Compound, Space group, Case, Functional, Remark, Result
RhPd4Pt4, I4/mmm, -, r2SCAN, -, ρλ along the worst axis 6.84 ×10⁻¹⁶ Ω m²; spin polarization of the current 5 %
CdZnS2, P-4m2, P = 0.5 GPa, r2SCAN, -, volumetric change -0.717 %
sinoite (disilicon dinitride oxide), -, "substitutional Sc impurity at the Si site, under the most favorable growth conditions for the defect", r2SCAN with HSE06 band edges, further charges may be stable, ΔHf (EF = E_VBM + Eg/2) 2.49 eV
Fe3Rh, Fm-3m, -, r2SCAN, -, R(450 nm) 53 %; R(550 nm) 59 %; R(633 nm) 62 %; R(650 nm) 62 %